formula, space group, theory, result
YNi₂Si₂, "I4/mmm, no. 139", DFT-PBEsol, volume of the conventional unit cell 145.6 Å³; number of atoms in the cell 10
rock-salt TaC, Fm-3m, DFT-PBE, unit cell volume (8 atoms) 89.86 Å³; volume per atom 11.23 Å³
scheelite LiYF₄, -, DFT-HSE06, volume of the conventional unit cell (24 atoms) 287.8 Å³
Al₅P₃Sb₂, "R3m, no. 160", PET-MAD-S 1.6 (machine-learned potential), unit cell volume (hexagonal axes) 715.5 Å³; number of formula units Z 3
SrMgZn2In2, P-3m1, DFT-PBEsol, cell volume V (Z = 1) 138.2 Å³
TlBiTe₂, "R3̄m, no. 166", rev-vdW-DF2, conventional cell volume (hexagonal axes) 422.0 Å³; number of formula units Z 3; volume per atom 35.17 Å³
Zr₅C₂N₃, "R3̄m, no. 166", DFT-r2SCAN, volume of the unit cell (hexagonal axes) 374.7 Å³; number of formula units Z 3
ZnHfF₆, "R3̄, no. 148", DFT-r2SCAN, "conventional cell volume (hexagonal axes, Z = 3) 348.2 Å³"
Bi₃AsTe₃S₃, "Cm, no. 8", rev-vdW-DF2, volume of the unit cell 583.0 Å³; number of atoms in the cell 20
In₅SnSb₃Te, "P1, no. 1", DFT-PBEsol, unit cell volume (Z = 1) 351.3 Å³
Hf₂TaN₄, "Fd3̄m, no. 227", DFT-r2SCAN, conventional cell volume 712.3 Å³; number of atoms in the cell 56
Sn₂CSi₅, "Cmm2, no. 35", DFT (LDA), cell volume V (Z = 2) 320.1 Å³
zinc-blende InSb, -, PBEsol+D3(BJ), unit cell volume 267.7 Å³; number of atoms in the cell 8
Ba₂Cu₃AuP₈, "C2, no. 5", MACE-MPA-0 (machine-learned potential), conventional cell volume (Z = 2) 613.8 Å³; volume per atom 21.92 Å³
C₁₄H₈Cl₂CuO₄, "P2₁/c, no. 14", r2SCAN+rVV10, unit cell volume (Z = 2) 612.5 Å³
Ir₆TaGeSi, "P6̄, no. 174", MACE-MPA-0 (machine-learned potential), volume of the unit cell (9 atoms) 130.3 Å³; volume per atom 14.48 Å³
TaRh₂Zn, "P4/mmm, no. 123", optB86b-vdW, unit cell volume (Z = 1) 58.64 Å³
Ga₂SiSe, "I4̄2d, no. 122", DFT-HSE06, cell volume (16 atoms) 373.8 Å³; volume per atom 23.36 Å³
Hf₂Os₅B₂, "P4/mmm, no. 123", DFT-r2SCAN, unit-cell volume (Z = 2) 252.2 Å³
Gd₅Ga₂Al, "I4/mcm, no. 140", PBE+U, unit-cell volume (Z = 4) 845.1 Å³
GaNi₂Al, "Fm3̄m, no. 225", DFT-PBEsol, volume of the unit cell 188.6 Å³; number of formula units Z 4; volume per atom 11.78 Å³
marcasite-type RuAs₂, -, DFT (LDA), unit-cell volume 99.58 Å³; number of formula units Z 2
Na₂AgP, "Cmcm, no. 63", DFT-r2SCAN, conventional cell volume 343.4 Å³; number of atoms in the cell 16
cubic GeTe, "Fm3̄m, no. 225", DFT (LDA), unit cell volume (Z = 4) 201.8 Å³